First-principles data

Within DFT-LDA, Ga₄P₃Sb(010) (space group Cm, no. 8) (7.9 Å thick film) is found to have a surface electron affinity of 4.3 eV. CuO₈P₂Sr₂(001) (space group C2/m, no. 12) (18.8 Å thick film) was studied in HSE06 hybrid DFT (remark: not the ground state), where its surface electron affinity equals 3.5 eV. A freestanding sheet of Hf₄Se₁₀Zr (biaxially strained in plane by +3%) was studied in DFT (PBEsol), where its electron affinity equals 5.0 eV. The (100) surface of monoclinic LaTaO4 (space group P21/c) (ending in O over LaO, from the bulk band edges) was studied in HSE06 hybrid DFT, where its surface electron affinity equals 1.9 eV. Within HSE06 hybrid DFT, B₂BaO₄(10-110) (space group R-3c, no. 167) (O-terminated, with BO beneath, from the bulk band edges) is found to have a surface electron affinity of 1.0 eV. Within r2SCAN+U, the (010) surface of YMoO4 (space group C2/c) (ending in 2 O over Y, from the bulk band edges) is found to have a surface electron affinity of 4.7 eV. Within HSE06 hybrid DFT, MnO₂Rb(110) (space group P-1, no. 2) (Rb-terminated, with Rb beneath, from the bulk band edges) is found to have a surface electron affinity of -0.7 eV. Ca₂N₃V(10-1) (space group C2/c, no. 15) (CaV-terminated, with CaN₂ beneath, from the bulk band edges) was studied in HSE06 hybrid DFT, where its surface electron affinity equals 0.9 eV. A (100)-oriented surface of sphene (CaO₅SiTi) (space group C2/c, no. 15) (O-terminated, with O and CaTiSiO beneath, from the bulk band edges) was studied in HSE06 hybrid DFT, where its surface electron affinity equals 3.5 eV. Within HSE06 hybrid DFT, the (001) surface of Cu2CdSiSeS3 (space group Cm) (ending in half a plane of Cu over SeS, from the bulk band edges) is found to have a surface electron affinity of 3.3 eV. Within HSE06 hybrid DFT, GaNi₂SbTi₂(001) (space group I-42d, no. 122) (Ti-terminated, with GaSb beneath, from the bulk band edges) is found to have a surface electron affinity of 3.9 eV.